First-principles data

[r2SCAN and r2SCAN+rVV10] MgSnAsP (I212121): largest linear electro-optic coefficient = 3.68 pm/V, maximum electro-optic figure of merit n³r = 96.3 pm/V, maximum electro-optic figure of merit n³r/ε (ε along the field) = 8.56 pm/V
[r2SCAN+rVV10] C2H3K2O5P (P21/c), at 300 K: third-order anharmonic force in classically sampled thermal configurations as a percent of the harmonic force = 15
[DFT (r2SCAN)] NpSi (Pnma): absolute local spin moment on Np including SOC = 3.67 μ_B, total ms (with SOC) = 4.44 μB per formula unit
[DFT (r2SCAN)] Y3GaN (R-3m), Al_Ga, 1 in 7: N(E) within ~0.4 eV of EF = 0.367 states/eV per atom
[DFT (r2SCAN)] Mo4Ga2N (P4/mmm): formation energy = -0.01 eV atom⁻¹
[r2SCAN+rVV10] tetragonal TaO2(100)/tetragonal ThOTe(001) stack (remark: this method failed a lab check: work of separation): separation work = 0.23 J/m2
[rev-vdW-DF2] Ta3In (P4/mmm), -2.4% biaxial strain in the (100) plane (remark: without LO-TO splitting): highest-frequency Γ mode without LO–TO splitting = 184 cm⁻¹
[HISS] ordered Cd0.5Hg0.5S (P-4m2), (100) face, 6.2 Å film: computed minimum vertical band gap = 2.475 eV